First-principles data

1. KRbCu₂ZrTe₄ in No. 3: GGA-PBEsol cell volume V (Z = 1) 269.6 Å³
2. Mg₄La₂PtCd in No. 38: N12 cell volume V (16 atoms) 393.8 Å³
3. CsAs in No. 189: r2SCAN+rVV10 cell volume V 1335 Å³, number of atoms in the cell 36
4. CaPdRuSiGe in No. 20: rMS-RPBEl cell volume V (Z = 4) 352.8 Å³